When triclinic WZn₃As₄ in P1 is calculated with r2SCAN+rVV10, the conventional cell volume is 1181 Å³ and the number of atoms in the cell is 64.

When ZnGeO2 in Pca21 is calculated with r2SCAN, the conventional cell volume (16 atoms) is 235.4 Å³ and the volume per atom is 14.71 Å³.

When tetragonal LaInSc₂Te₂ in P4mm is calculated with LDA, the conventional cell volume is 157.0 Å³ and the number of formula units Z is 1.

When monoclinic Yb₂Ta₂WGe₄ in P2₁/c is calculated with r2SCAN, the conventional cell volume is 323.3 Å³ and the number of formula units Z is 2.

When CuAu-I-type Ga₂SbAs is calculated with rev-vdW-DF2, the conventional cell volume is 107.9 Å³ and the number of formula units Z is 1.

We ran PBEsol on cubic cesium auride (CsAu) in Pm3̄m and found that its conventional cell volume is 71.36 Å³ and its number of formula units Z is 1.

When tellurobismuthite (bismuth(III) telluride) is calculated with optB86b-vdW, the conventional cell volume (hexagonal axes) is 521.1 Å³ and the number of atoms in the cell is 15.

We ran HISS on tetragonal Sc₂Co₉Ga in P4/mmm and found that its conventional cell volume (12 atoms) is 164.2 Å³.

When tetragonal BaZrO₂ in I4/mmm is calculated with r2SCAN, the conventional cell volume is 942.2 Å³ and the number of formula units Z is 12.

When tetragonal LaScCu₂O₂Te₂ in P4mm is calculated with PBEsol, the conventional cell volume (Z = 1) is 144.5 Å³ and the volume per atom is 18.06 Å³.

We ran r2SCAN on Pb2CdS2Se in C2 and found that its conventional cell volume (24 atoms) is 609.9 Å³.

We ran r2SCAN+U on orthorhombic Co₂O(PO₄) in Pnnm and found that its conventional cell volume is 387.2 Å³, its number of formula units Z is 4 and its volume per atom is 12.10 Å³.

We ran MEAM (force field) on tetragonal Mn₂CoNi in P4/mmm (remark: doubtful: it relaxed to a cell whose proportions differ from the given one's by over 8%) and found that its conventional cell volume is 45.94 Å³, its number of formula units Z is 1 and its volume per atom is 11.48 Å³.

When orthorhombic NbV₄B₆ in Cmmm is calculated with r2SCAN, the conventional cell volume is 199.8 Å³ and the number of formula units Z is 2.

We ran WC on trigonal Ta₂NbGe₃ in P3̄m1 and found that its conventional cell volume (Z = 1) is 107.0 Å³.

We ran PBE on monoclinic Ta₂VRu₃ in P2/m and found that its conventional cell volume (Z = 1) is 91.98 Å³.

We ran r2SCAN on hexagonal SrRh₃Pb₂ in P6/mmm and found that its conventional cell volume is 129.2 Å³, its number of formula units Z is 1 and its volume per atom is 21.54 Å³.

We ran PET-OMAD-S+D3(BJ) (machine-learned potential) on monoclinic CuAlSSe in Cc and found that its conventional cell volume (16 atoms) is 303.8 Å³ and its volume per atom is 18.99 Å³.

When PbSnSeTe in Pmm2 is calculated with r2SCAN, the conventional cell volume is 251.0 Å³ and the number of atoms in the cell is 8.

We ran HSE06 on LaScIr in P4/nmm and found that its conventional cell volume is 143.7 Å³ and its number of atoms in the cell is 6.

When orthorhombic BaSr₂SiO in Imma is calculated with r2SCAN, the conventional cell volume (20 atoms) is 550.6 Å³ and the volume per atom is 27.53 Å³.

We ran r2SCAN-L on orthorhombic Ga₄InSb₅ in Imm2 and found that its conventional cell volume is 604.9 Å³, its number of formula units Z is 2 and its volume per atom is 30.24 Å³.

We ran r2SCAN on trigonal Cs₂Ba₂U₂O₉ in P3̄m1 and found that its conventional cell volume (Z = 1) is 280.2 Å³ and its volume per atom is 18.68 Å³.

We ran HSE06 on CuInSnSe4 in Imma and found that its conventional cell volume (Z = 4) is 678.6 Å³ and its volume per atom is 24.23 Å³.